Simulation summary

ordered In0.5Al0.5Sb (P-4m2, no. 115) | PET-OMAD-S (machine-learned potential) | volume of the unit cell 253.8 Å³ | number of atoms in the cell 8